Computed values

Crystal  Symmetry  System  Theory  Remark  Result
Sr2CdIrO6  C2/m  -  r2SCAN shifted to the HSE06 gap  -  refractive index at long wavelengths 2.39; electronic permittivity 5.71; refractive index at 589 nm 2.85; birefringence at long wavelengths 0.061; birefringence at 589 nm 0.395; onset of direct absorption at 1 per μm 2.14 eV
Ag3CuF8  C222  -  r2SCAN+U  -  field gradient Vzz (Cu) -21.4 ×10²¹ V/m²; field gradient's asymmetry (Cu) 0.06; quadrupole coupling size (Cu) 114 MHz; highest NQR line (Cu) 56.9 MHz
Zn2Ge2As3P  C2  -  r²SCAN  -  density 5.06 g/cm³; energy above competing phases 3 meV/atom; cohesive energy 3.08 eV/atom
CdInPSe  R3m  -  HSE06 with spin–orbit coupling  -  undoped conductivity over relaxation time (900 K) 0.0015 ×10¹⁸ per Ω m s
YSc2Sn  P4/mmm  -  r²SCAN  -  field gradient Vzz (Sn) 3.95 ×10²¹ V/m²; field gradient's asymmetry (Sn) 0.00
Mn5ZnGa2  I4/mmm  -  r²SCAN  -  net moment 0.00 μB/atom
zinc-blende ZnSe  F-43m  Ti_{i} center  r2SCAN with HSE06 band edges  further charges may be stable  unpaired electrons (charge +4) 0.00; unpaired electrons (charge +3) 1; unpaired electrons (charge +2) 2; unpaired electrons (charge +1) 3
BaIn2Se4  Fddd  -  r2SCAN+rVV10  -  mean Bader charge (Ba) 1.50 e; mean Bader charge (In) 1.14 e; mean Bader charge (Se) -0.95 e